Calculations on Ga3 In1 Sb4 (P-43m) with r²SCAN yield a unit cell volume (8 atoms) of 243.1 Å³ and a volume per atom of 30.39 Å³. With rigid-ion Morse (force field), we obtain for BaCaTi2O6 (P4/mmm) a volume of the conventional unit cell of 121.1 Å³ and a number of formula units Z of 1. With PET-OMat-S (machine-learned potential), we obtain for C1 Ge1 Ta2 (P6_3/mmc) a conventional cell volume of 114.2 Å³, a number of atoms in the cell of 8 and a volume per atom of 14.27 Å³. Calculations on CdBiS2Br (C2/m) with AM05 yield a conventional cell volume (Z = 4) of 496.5 Å³. Calculations on LiI (Fm-3m) with PBE yield a cell volume of 218.2 Å³ and a number of formula units Z of 4. With r²SCAN, we obtain for Al3 Ca3 Cu1 Ge2 (P-62m) a unit cell volume of 182.1 Å³ and a number of formula units Z of 1. Calculations on Mo1 S2 Se2 Ti1 (P3m1) with PBE+D3(BJ) yield a conventional cell volume (6 atoms) of 113.9 Å³. Calculations on 3R-tungsten disulfide with rev-vdW-DF2 yield a unit cell volume (hexagonal axes) of 162.5 Å³ and a number of formula units Z of 3. Calculations on Fe1 P1 Se1 (P2_12_12) with r²SCAN yield a unit cell volume of 174.5 Å³ and a number of atoms in the cell of 12. Calculations on Co1 Cu1 (P3m1) with PBE yield a unit cell volume of 68.55 Å³, a number of formula units Z of 3 and a volume per atom of 11.42 Å³. With r2SCANh, we obtain for CaCu2Se2 (P-3m1) a unit cell volume (Z = 1) of 98.00 Å³. Calculations on Cd3 Pb2 S1 Te4 (R3m) with r2SCAN+rVV10 yield a conventional cell volume (hexagonal axes, 30 atoms) of 1089 Å³.